Simulation summary

crystal	symmetry	system	theory	remark	maximum zone-center phonon frequency (no LO-TO splitting) [cm^-1]
brownmillerite Sr2In2O5	Ima2	-0.8% uniaxial strain along [100]	DFT (r2SCAN)	without LO-TO splitting	682
MgHgZn2Se4	No. 121	-	PET-OMat-S+D3(BJ) (machine-learned potential)	without LO-TO splitting	314
TaRhCu2Ni2	Imm2	-	DFT-PBEsol	without LO-TO splitting	425
MgCoSb	No. 216	-	DFT (r2SCAN)	without LO-TO splitting	262
RhCu5	No. 65	+3.6% shear, axes [100] and [001]	DFT (r2SCAN)	without LO-TO splitting	263
BaPbSe2	No. 166	-	DFT (r2SCAN)	without LO-TO splitting	142
Br2ICl	C2/m	-3% biaxial strain in the (001) plane	r²SCAN+D3(BJ)	without LO-TO splitting	261
La6Pd13Zn4	No. 229	-	DFT (r2SCAN)	without LO-TO splitting	190
K2Ti4O9	No. 12	-	hybrid DFT (HSE06)	without LO-TO splitting	951
LiYAuIn	No. 216	-	DFT-PBEsol	without LO-TO splitting	321
NbMnGe	No. 189	-	DFT (r2SCAN)	without LO-TO splitting	300
TiPtCoAl	No. 216	-	DFT (r2SCAN)	not the ground state; without LO-TO splitting	307
MnCo2Ga8	No. 65	-	PET-OMat-S (machine-learned potential)	without LO-TO splitting	296
LaIrGe	No. 194	-	DFT-PBEsol	without LO-TO splitting	237
IrIn6	No. 123	pressurized to 2 GPa	MACE-MPA-0 (machine-learned potential)	without LO-TO splitting	156
MgMnPd4Au2N2	No. 139	-	DFT-PBEsol	not the ground state; without LO-TO splitting	623